DFT results

- monoclinic MoO7Te2 in No. 14: DFT (r2SCAN) C46 2.3 GPa
- La3SnN2 in Pmmn: r2SCAN+rVV10 C11 106 GPa, C12 55.4 GPa, C13 47.5 GPa, C22 141 GPa, C23 28.6 GPa, C33 57.6 GPa
- monoclinic MnNbO4 in No. 12: r2SCAN+U C11 268 GPa, C12 137 GPa, C13 74.3 GPa, C22 276 GPa, C23 92.4 GPa, C33 197 GPa
- monoclinic AuSbTe4 in No. 12: r2SCAN+rVV10 C11 60.7 GPa, C12 35.7 GPa, C13 9.2 GPa, C22 91.1 GPa, C23 17.3 GPa, C33 38.1 GPa
- hexagonal In5IrY3 in No. 189: DFT (r2SCAN) C11 132 GPa, C12 47.1 GPa, C13 53.2 GPa, C33 128 GPa, C44 60.2 GPa
- tetragonal Mn2SiW in No. 123: DFT (r2SCAN) C11 488 GPa, C12 201 GPa, C13 182 GPa, C33 518 GPa, C44 166 GPa, C66 173 GPa
- V5Mo7 in C2/m: DFT (r2SCAN) C11 358 GPa, C12 148 GPa, C13 221 GPa, C22 429 GPa, C23 150 GPa, C33 348 GPa
- maghrebite (MgAl2(AsO4)2(OH)2·8H2O): DFT (r2SCAN) C11 133 GPa, C12 38.2 GPa, C13 32.8 GPa, C22 116 GPa, C23 22.5 GPa, C33 98.8 GPa